{"formula": "Zr2TiPd4As4", "sg": "Pm", "xc": "r2SCAN", "field gradient Vzz (Ti) [×10²¹ V/m²]": -1.77, "field gradient's asymmetry (Ti)": 0.33, "quadrupole coupling size (Ti) [MHz]": 10.6, "highest NQR line (Ti) [MHz]": 2.24}
{"formula": "LiFe3O4", "sg": "P-1", "xc": "r2SCAN+U", "field gradient Vzz (Li) [×10²¹ V/m²]": -0.084, "field gradient's asymmetry (Li)": 0.99, "quadrupole coupling size (Li) [MHz]": 0.082, "highest NQR line (Li) [MHz]": 0.047}